First-principles data

r²SCAN run on CaInGa (C2/m, no. 12) finished: plasma frequency ω_p = 3.74 eV, rms band velocity at the Fermi level = 5.92 ×10⁵ m/s, bulk resistivity × electron mean free path = 22.0 ×10⁻¹⁶ Ω m², lowest plasma frequency ω_p = 2.91 eV, maximum plasma frequency = 4.34 eV, resistivity–mean free path product along the best axis = 16.7 ×10⁻¹⁶ Ω m²
r²SCAN run on CaAu6In5 (C2/m) finished: plasma frequency ω_p = 5.26 eV, rms band velocity at the Fermi level = 7.67 ×10⁵ m/s, bulk resistivity × electron mean free path = 14.9 ×10⁻¹⁶ Ω m², lowest plasma frequency ω_p = 3.88 eV, maximum plasma frequency = 5.99 eV, resistivity–mean free path product along the best axis = 12.0 ×10⁻¹⁶ Ω m²
r²SCAN run on Sc4Ir3Pd (P4/mmm, no. 123) finished: plasma frequency ω_p = 4.83 eV, rms band velocity at the Fermi level = 5.96 ×10⁵ m/s, bulk resistivity × electron mean free path = 14.1 ×10⁻¹⁶ Ω m², lowest plasma frequency ω_p = 4.10 eV, maximum plasma frequency = 6.02 eV, resistivity–mean free path product along the best axis = 8.98 ×10⁻¹⁶ Ω m²
r²SCAN run on HfPd8In2 (C2/m, no. 12) finished: plasma frequency ω_p = 3.74 eV, rms band velocity at the Fermi level = 4.40 ×10⁵ m/s, bulk resistivity × electron mean free path = 17.0 ×10⁻¹⁶ Ω m², lowest plasma frequency ω_p = 3.53 eV, maximum plasma frequency = 3.91 eV, resistivity–mean free path product along the best axis = 15.2 ×10⁻¹⁶ Ω m²
r²SCAN run on NdIr5 (P6/mmm) finished: plasma frequency ω_p = 5.41 eV, rms band velocity at the Fermi level = 4.06 ×10⁵ m/s, bulk resistivity × electron mean free path = 7.52 ×10⁻¹⁶ Ω m², lowest plasma frequency ω_p = 4.85 eV, maximum plasma frequency = 6.38 eV, resistivity–mean free path product along the best axis = 5.61 ×10⁻¹⁶ Ω m²
r²SCAN run on La3Pd2ZnIn3 (P-62m) finished: plasma frequency ω_p = 2.67 eV, rms band velocity at the Fermi level = 3.76 ×10⁵ m/s, bulk resistivity × electron mean free path = 28.6 ×10⁻¹⁶ Ω m², lowest plasma frequency ω_p = 2.03 eV, maximum plasma frequency = 3.64 eV, resistivity–mean free path product along the best axis = 17.2 ×10⁻¹⁶ Ω m²
r²SCAN run on Co7Pt3 (C2/m, no. 12) finished: plasma frequency ω_p = 5.61 eV, rms band velocity at the Fermi level = 4.66 ×10⁵ m/s, bulk resistivity × electron mean free path = 9.89 ×10⁻¹⁶ Ω m², lowest plasma frequency ω_p = 5.36 eV, maximum plasma frequency = 5.84 eV, resistivity–mean free path product along the best axis = 8.59 ×10⁻¹⁶ Ω m²
r²SCAN run on Pd13Tl9 (P-3m1, no. 164) finished: plasma frequency ω_p = 3.22 eV, rms band velocity at the Fermi level = 4.91 ×10⁵ m/s, bulk resistivity × electron mean free path = 25.6 ×10⁻¹⁶ Ω m², lowest plasma frequency ω_p = 3.13 eV, maximum plasma frequency = 3.39 eV, resistivity–mean free path product along the best axis = 24.9 ×10⁻¹⁶ Ω m²
r²SCAN run on NbVAu (Cm) finished: plasma frequency ω_p = 2.55 eV, rms band velocity at the Fermi level = 2.39 ×10⁵ m/s, bulk resistivity × electron mean free path = 19.8 ×10⁻¹⁶ Ω m², lowest plasma frequency ω_p = 1.86 eV, maximum plasma frequency = 3.33 eV, resistivity–mean free path product along the best axis = 12.1 ×10⁻¹⁶ Ω m²
r²SCAN run on Ta3RhPt2 (P4/mmm, no. 123) finished: plasma frequency ω_p = 6.15 eV, rms band velocity at the Fermi level = 6.09 ×10⁵ m/s, bulk resistivity × electron mean free path = 8.46 ×10⁻¹⁶ Ω m², lowest plasma frequency ω_p = 5.09 eV, maximum plasma frequency = 6.61 eV, resistivity–mean free path product along the best axis = 7.21 ×10⁻¹⁶ Ω m²
r²SCAN run on Ir2PdZn9 (P4/mmm, no. 123) finished: plasma frequency ω_p = 5.66 eV, rms band velocity at the Fermi level = 7.06 ×10⁵ m/s, bulk resistivity × electron mean free path = 11.5 ×10⁻¹⁶ Ω m², lowest plasma frequency ω_p = 4.74 eV, maximum plasma frequency = 6.07 eV, resistivity–mean free path product along the best axis = 10.2 ×10⁻¹⁶ Ω m²
r²SCAN run on Ca3Tl5 (Cmcm) finished: plasma frequency ω_p = 3.29 eV, rms band velocity at the Fermi level = 5.52 ×10⁵ m/s, bulk resistivity × electron mean free path = 26.7 ×10⁻¹⁶ Ω m², lowest plasma frequency ω_p = 3.24 eV, maximum plasma frequency = 3.40 eV, resistivity–mean free path product along the best axis = 25.6 ×10⁻¹⁶ Ω m²
r2SCAN+rVV10 run on AgGaSe2 (silver gallium selenide) (Pmn2_1, no. 31) finished: plasma frequency ω_p = 0.52 eV, rms band velocity at the Fermi level = 3.12 ×10⁵ m/s, bulk resistivity × electron mean free path = 689 ×10⁻¹⁶ Ω m², lowest plasma frequency ω_p = 0.35 eV, maximum plasma frequency = 0.70 eV, resistivity–mean free path product along the best axis = 351 ×10⁻¹⁶ Ω m²
r2SCAN+rVV10 run on CsPdTe (C2/m) finished: plasma frequency ω_p = 2.82 eV, rms band velocity at the Fermi level = 5.81 ×10⁵ m/s, bulk resistivity × electron mean free path = 38.5 ×10⁻¹⁶ Ω m², lowest plasma frequency ω_p = 0.20 eV, maximum plasma frequency = 4.42 eV, resistivity–mean free path product along the best axis = 16.4 ×10⁻¹⁶ Ω m²
r²SCAN run on Ca2PdCu4Ge3 (P-4m2, no. 115) finished: plasma frequency ω_p = 4.83 eV, rms band velocity at the Fermi level = 6.36 ×10⁵ m/s, bulk resistivity × electron mean free path = 13.9 ×10⁻¹⁶ Ω m², lowest plasma frequency ω_p = 2.54 eV, maximum plasma frequency = 5.64 eV, resistivity–mean free path product along the best axis = 10.4 ×10⁻¹⁶ Ω m²
r²SCAN run on ScHfGa3 (Cmcm, no. 63) finished: plasma frequency ω_p = 4.37 eV, rms band velocity at the Fermi level = 5.67 ×10⁵ m/s, bulk resistivity × electron mean free path = 15.2 ×10⁻¹⁶ Ω m², lowest plasma frequency ω_p = 3.00 eV, maximum plasma frequency = 6.06 eV, resistivity–mean free path product along the best axis = 8.46 ×10⁻¹⁶ Ω m²
r²SCAN run on Ta6WAl (Pm-3, no. 200) finished: plasma frequency ω_p = 3.17 eV, rms band velocity at the Fermi level = 2.82 ×10⁵ m/s, bulk resistivity × electron mean free path = 15.1 ×10⁻¹⁶ Ω m²
r²SCAN run on Sc4IrGa3 (Pmm2, no. 25) finished: plasma frequency ω_p = 3.22 eV, rms band velocity at the Fermi level = 3.45 ×10⁵ m/s, bulk resistivity × electron mean free path = 18.7 ×10⁻¹⁶ Ω m², lowest plasma frequency ω_p = 1.48 eV, maximum plasma frequency = 4.71 eV, resistivity–mean free path product along the best axis = 9.99 ×10⁻¹⁶ Ω m²
r²SCAN run on TiPd2Pt3 (Cmmm, no. 65) finished: plasma frequency ω_p = 4.77 eV, rms band velocity at the Fermi level = 4.50 ×10⁵ m/s, bulk resistivity × electron mean free path = 10.6 ×10⁻¹⁶ Ω m², lowest plasma frequency ω_p = 4.26 eV, maximum plasma frequency = 5.37 eV, resistivity–mean free path product along the best axis = 8.21 ×10⁻¹⁶ Ω m²
r²SCAN run on Sr5Ga2Sn (I4/mcm, no. 140) finished: plasma frequency ω_p = 1.68 eV, rms band velocity at the Fermi level = 2.68 ×10⁵ m/s, bulk resistivity × electron mean free path = 54.8 ×10⁻¹⁶ Ω m², lowest plasma frequency ω_p = 0.95 eV, maximum plasma frequency = 1.94 eV, resistivity–mean free path product along the best axis = 42.9 ×10⁻¹⁶ Ω m²
r²SCAN run on CaCuSb (P6_3/mmc, no. 194) finished: plasma frequency ω_p = 0.39 eV, rms band velocity at the Fermi level = 2.75 ×10⁵ m/s, lowest plasma frequency ω_p = 0.23 eV, maximum plasma frequency = 0.44 eV, resistivity–mean free path product along the best axis = 897 ×10⁻¹⁶ Ω m²
r²SCAN run on TiNb5 (Cmmm, no. 65) finished: plasma frequency ω_p = 6.21 eV, rms band velocity at the Fermi level = 4.28 ×10⁵ m/s, bulk resistivity × electron mean free path = 5.99 ×10⁻¹⁶ Ω m², lowest plasma frequency ω_p = 5.68 eV, maximum plasma frequency = 7.11 eV, resistivity–mean free path product along the best axis = 4.52 ×10⁻¹⁶ Ω m²
r²SCAN run on Co2Ir (Immm, no. 71) finished: plasma frequency ω_p = 6.40 eV, rms band velocity at the Fermi level = 4.97 ×10⁵ m/s, bulk resistivity × electron mean free path = 6.82 ×10⁻¹⁶ Ω m², lowest plasma frequency ω_p = 5.98 eV, maximum plasma frequency = 6.91 eV, resistivity–mean free path product along the best axis = 6.04 ×10⁻¹⁶ Ω m²
r²SCAN run on CrMnFe2N (P4/mmm, no. 123) finished: plasma frequency ω_p = 3.75 eV, rms band velocity at the Fermi level = 2.54 ×10⁵ m/s, bulk resistivity × electron mean free path = 10.6 ×10⁻¹⁶ Ω m², lowest plasma frequency ω_p = 3.35 eV, maximum plasma frequency = 3.94 eV, resistivity–mean free path product along the best axis = 9.78 ×10⁻¹⁶ Ω m²
r²SCAN run on Gd3Pt5 (P-62m, no. 189) finished: plasma frequency ω_p = 2.89 eV, rms band velocity at the Fermi level = 4.40 ×10⁵ m/s, bulk resistivity × electron mean free path = 28.0 ×10⁻¹⁶ Ω m², lowest plasma frequency ω_p = 2.53 eV, maximum plasma frequency = 3.50 eV, resistivity–mean free path product along the best axis = 21.2 ×10⁻¹⁶ Ω m²
r²SCAN run on TbFe6Ge6 (Cmcm, no. 63) finished: plasma frequency ω_p = 1.96 eV, rms band velocity at the Fermi level = 2.45 ×10⁵ m/s, bulk resistivity × electron mean free path = 33.5 ×10⁻¹⁶ Ω m², lowest plasma frequency ω_p = 1.76 eV, maximum plasma frequency = 2.24 eV, resistivity–mean free path product along the best axis = 28.0 ×10⁻¹⁶ Ω m²
r²SCAN run on Pd8As2Te (C2/m, no. 12) finished: plasma frequency ω_p = 3.44 eV, rms band velocity at the Fermi level = 4.29 ×10⁵ m/s, bulk resistivity × electron mean free path = 19.3 ×10⁻¹⁶ Ω m², lowest plasma frequency ω_p = 2.71 eV, maximum plasma frequency = 3.95 eV, resistivity–mean free path product along the best axis = 14.1 ×10⁻¹⁶ Ω m²
r²SCAN run on Fe2GaSi (P4/mmm, no. 123) finished: plasma frequency ω_p = 5.18 eV, rms band velocity at the Fermi level = 3.95 ×10⁵ m/s, bulk resistivity × electron mean free path = 8.85 ×10⁻¹⁶ Ω m², lowest plasma frequency ω_p = 4.81 eV, maximum plasma frequency = 5.36 eV, resistivity–mean free path product along the best axis = 8.39 ×10⁻¹⁶ Ω m²
r²SCAN run on Mn2Co (Imma) finished: plasma frequency ω_p = 3.15 eV, rms band velocity at the Fermi level = 3.08 ×10⁵ m/s, bulk resistivity × electron mean free path = 17.5 ×10⁻¹⁶ Ω m², lowest plasma frequency ω_p = 1.79 eV, maximum plasma frequency = 4.08 eV, resistivity–mean free path product along the best axis = 10.3 ×10⁻¹⁶ Ω m²
r²SCAN run on La2Pt4In3Sn (P-4m2, no. 115) finished: plasma frequency ω_p = 4.09 eV, rms band velocity at the Fermi level = 5.11 ×10⁵ m/s, bulk resistivity × electron mean free path = 15.7 ×10⁻¹⁶ Ω m², lowest plasma frequency ω_p = 2.93 eV, maximum plasma frequency = 4.56 eV, resistivity–mean free path product along the best axis = 12.3 ×10⁻¹⁶ Ω m²
r2SCAN+rVV10 run on Ba2CuTe2F2 (P-4m2, no. 115) finished: plasma frequency ω_p = 2.12 eV, rms band velocity at the Fermi level = 2.84 ×10⁵ m/s, bulk resistivity × electron mean free path = 32.7 ×10⁻¹⁶ Ω m², lowest plasma frequency ω_p = 0.44 eV, maximum plasma frequency = 2.58 eV, resistivity–mean free path product along the best axis = 22.3 ×10⁻¹⁶ Ω m²
r²SCAN run on CuAu6Sn (C2/m) finished: plasma frequency ω_p = 5.86 eV, rms band velocity at the Fermi level = 9.57 ×10⁵ m/s, bulk resistivity × electron mean free path = 14.3 ×10⁻¹⁶ Ω m², lowest plasma frequency ω_p = 5.13 eV, maximum plasma frequency = 6.35 eV, resistivity–mean free path product along the best axis = 12.2 ×10⁻¹⁶ Ω m²